Computed values

Ba₃Si₂P₄ (C2/c, #15)
functional: r2SCAN+SOC
remark: The undoped crystal's own electrons and holes change the coefficient by 10 μV/K or more up to 10¹⁹ per cm³ at 900 K, and the second set's often at heavier doping and lower temperature too. Those values, of which some even have their sign reversed, hang on the gap, and on giving electrons and holes the same relaxation time. r2SCAN usually makes a gap too narrow. HSE06 gives these bands a gap of 1.24 eV
intrinsic Seebeck coefficient at 600 K: -476 uV/K
intrinsic Seebeck coefficient at 900 K: -375 uV/K

TlAl₇Ir₂Ba₂ (P2/m, #10)
functional: MACE-MPA-0 (machine-learned potential)
formation energy: -0.38 eV/atom

CdInAsS (R3m)
functional: r2SCAN+rVV10
B0: 61 GPa

ordered CsSnBr₁.₂₅Cl₁.₇₅ (Pm, #6)
functional: PET-OMAD-S+D3(BJ) (machine-learned potential)
volume per atom: 30.7 Å^3/atom

Ga₄CrTi₇ (P6₃/mmc, #194)
functional: DFT (r2SCAN)
theoretical density: 5.79 g/cm^3
ΔE vs. competing phases: 52 meV atom⁻¹
cohesion energy: 4.37 eV/atom
density of states at the Fermi level: 0.40 per eV per atom

KNa3InGa3BiSb15 (Pm)
functional: r2SCAN+rVV10
G: 16 GPa
elastic modulus (E): 39 GPa

SnIn₃AgAu (Pmm2, #25), P = 1.5 GPa
functional: r2SCAN+SOC
volume per atom: 23.6 Å^3/atom

Pd₃Ag₅ (P2/m, #10)
functional: DFT (r2SCAN)
volume per atom: 16.3 Å^3/atom

NiTlCsBr₄ (P2₁/m, #11)
functional: r2SCAN+U+rVV10
magnitude of ms(Ni) with SOC: 1.63 μ_B

CsKNa2Te2 (P-3m1), (10-10) surface, 4.6 Å film
functional: hybrid DFT (HSE06)
surface ionization potential: 3.48 eV

Sr3SnBr4F4 (P4mm)
functional: DFT (r2SCAN)
volume per atom: 21.9 Å^3/atom

Y₀.₇₅Sc₀.₂₅VO₄ (I4₁/amd, #141), randomly substituted solid solution
functional: hybrid DFT (HSE06)
calculated Eg: 4.38 eV

Ti₂MnLi₃S₆ (C2/m, #12)
functional: r2SCAN+SOC
magnetic anisotropy energy density: 0.0083 MJ/m³
E_MAE: 0.010 meV per magnetic atom

Ag(111) on NaF(001) (rock salt structure)
functional: r2SCAN+rVV10 with HSE06 band edges
electron injection barrier: 4.33 eV

Ir₃RuZr₄ (I4/mmm, #139)
functional: DFT (r2SCAN)
Zr 4d PDOS at EF (states/eV/Zr atom): 0.55
Ru 4d PDOS at EF (states/eV/Ru atom): 0.56
Ir 5d PDOS at EF (states/eV/Ir atom): 0.44

RhSe₂ (Pnma, #62)
functional: DFT (r2SCAN)
B0: 102 GPa

LaZnAl2 (Pnma)
functional: DFT (r2SCAN)
number of electrons in occupied 5d states per La atom: 2.3
centre of gravity of the occupied La 5d states with respect to the Fermi energy: -1.69 eV
number of electrons in occupied 4f states per La atom: 0.1
centre of gravity of the occupied La 4f states with respect to the Fermi energy: -1.27 eV
number of electrons in occupied 3d states per Zn atom: 9.9
centre of gravity of the occupied Zn 3d states with respect to the Fermi energy: -7.43 eV

ordered Hg₂TiTe₁.₅S₀.₅(0001) slab (P3̄m1, #164)
functional: DFT (r2SCAN)
surface energy σ: 0.08 J/m2

La₄Sr₃O₉ (Cc, #9)
functional: DFT (r2SCAN)
hole effective mass along [010]: 1.5 m_e
hole effective mass mh* at 6° from the (001) normal: 12 m_e
mh* (6° from a): 25 m_e

MoSnTe₄ (P6̄m2, #187), point defect Sn_Te⁰ (next to 3 Sn), vs. pure elements, 24 atoms/cell
functional: DFT-LDA
remark: doubtful: it includes the strain energy of another functional's geometry
formation enthalpy: -0.20 eV

Ti4IrN2 (Cmcm)
functional: DFT (r2SCAN)
electric field gradient Vzz at N: -0.08 ×10²¹ V/m²
N quadrupolar asymmetry parameter ηQ: 0.30
N quadrupolar coupling magnitude: 0.042 MHz
highest nuclear quadrupole resonance frequency of nitrogen: 0.034 MHz

ordered Sr₀.₈Ca₀.₂S (I4/mmm, #139)
functional: PET-MAD-S 1.6 (machine-learned potential)
elastic constant C44: 29.01 GPa
Poisson's ratio (Hill): 0.228
isotropic aggregate VP: 5.474 km s⁻¹
S-wave velocity of the polycrystalline material: 3.249 km s⁻¹
Debye temperature derived from elastic moduli: 357.9 K

C₃H₂N₂O₃ (P2₁/c, #14)
functional: r2SCAN+rVV10
Bader partial charge averaged over C sites: 1.73 e
Bader partial charge averaged over H sites: 0.55 e
Bader partial charge averaged over O sites: -1.21 e
Bader partial charge averaged over N sites: -1.33 e

K2ThF6 (Immm)
functional: DFT (r2SCAN)
Th quadrupolar coupling magnitude: 1905 MHz
highest nuclear quadrupole resonance frequency of thorium: 507 MHz